Computed values

| Crystal | Space group | Case | Theory | Result |
|---|---|---|---|---|
| Cu2Ga2Se3Te | C2 | +1.2% shear strain between [100] and [010] | r2SCAN | lowest optical phonon at the zone centre (negative if imaginary) 63.07 cm⁻¹ |
| NbGaSr2O6 | I4/m | - | PBEsol | lowest optical phonon at the zone centre (negative if imaginary) 24.42 cm⁻¹; mean electronic relative permittivity 4.795; long-wavelength refractive index (mean over directions) 2.190; birefringence (extraordinary less ordinary index) 0.013 |
| Cu2PtFe | I-4m2 | - | LDA | lowest optical phonon at the zone centre (negative if imaginary) 151.6 cm⁻¹ |
| Nb2MgB6 | P6/mmm | - | HSE06 | lowest optical phonon at the zone centre (negative if imaginary) 247.8 cm⁻¹ |
| Cs2SiGeH6 | Pm | fixed Rb2SiGeH6 cell | r2SCAN | lowest optical phonon at the zone centre (negative if imaginary) 36.97 cm⁻¹; mean electronic relative permittivity 3.661; long-wavelength refractive index (mean over directions) 1.913 |
| RuTi5 | Cmmm | - | r2SCAN | lowest optical phonon at the zone centre (negative if imaginary) 120.8 cm⁻¹ |
| Ba2SrS3 | P-3m1 | - | PET-MAD-S 1.6+D3(BJ) (machine-learned potential) | lowest optical phonon at the zone centre (negative if imaginary) 69.93 cm⁻¹; mean lattice thermal conductivity at 300 K 5.430 W/(m K); lattice thermal conductivity across the c axis at 300 K 5.485 W/(m K); lattice thermal conductivity along the c axis at 300 K 5.319 W/(m K); mean lattice thermal conductivity at 300 K with a single isotope of each element 5.460 W/(m K) |
| Mg2C3 | C2/m | +3% biaxial strain in the (100) plane | PET-MAD-S 1.6 (machine-learned potential) | lowest optical phonon at the zone centre (negative if imaginary) 200.5 cm⁻¹ |
| Sn2GeC5 | Pm | - | PBEsol | lowest optical phonon at the zone centre (negative if imaginary) 46.60 cm⁻¹ |
| TiSiTaC3 | Imm2 | - | PBEsol | lowest optical phonon at the zone centre (negative if imaginary) 111.1 cm⁻¹; electron-phonon coupling constant λ 0.666; electrons' mean free path at 300 K 5.206 nm |
| Zn2OSe | P3m1 | under an applied pressure of 1 GPa | HSE06 | lowest optical phonon at the zone centre (negative if imaginary) 59.25 cm⁻¹ |
| 2H-TaSe2 | P63/mmc | -1.6% uniaxial strain along [1-100] | rVV10 | lowest optical phonon at the zone centre (negative if imaginary) 15.24 cm⁻¹ |